Mg<sub>3</sub>PdAl<sub>3</sub>Sn<sub>2</sub> (space group P-62m) by DFT-r2SCAN → volume of the unit cell (9 atoms) 179.7 Å³
TiMo<sub>3</sub>Sn<sub>2</sub> (space group P4/mmm) by DFT-r2SCAN → volume of the unit cell (Z = 1) 107.3 Å³
Zr3WO8 (space group P1) by DFT-r2SCAN → cell volume (12 atoms) 137.2 Å³
Co<sub>2</sub>B (space group I4/mcm) by PET-OMat-S (machine-learned potential) → conventional cell volume 103.9 Å³, number of formula units Z 4
NbAu<sub>2</sub> (space group I4/mmm) by PET-OMAD-S (machine-learned potential) → cell volume V (Z = 2) 102.0 Å³
C<sub>19</sub>H<sub>14</sub>BrNO<sub>5</sub> (space group P2<sub>1</sub>) by r2SCAN+rVV10 → conventional cell volume (80 atoms) 815.2 Å³
LaSe<sub>2</sub> (space group C2/m) by DFT (LDA) → unit cell volume 337.8 Å³, number of formula units Z 4
ZrNiCuAl (space group P-6m2) by EAM (force field) → unit cell volume (Z = 2) 124.0 Å³
B20 PtGa by DFT-r2SCAN → unit-cell volume (Z = 4) 119.1 Å³
Gd<sub>2</sub>AlGe<sub>6</sub> (space group C2/m) by DFT-r2SCAN → unit cell volume 736.2 Å³, number of atoms in the cell 36
SrCa<sub>4</sub>Bi<sub>2</sub>O<sub>2</sub> (space group Pmm2) by LAK → unit cell volume (9 atoms) 233.3 Å³
NaVF<sub>4</sub> (space group I4<sub>1</sub>md) by r2SCAN+rVV10 → unit cell volume (Z = 4) 296.6 Å³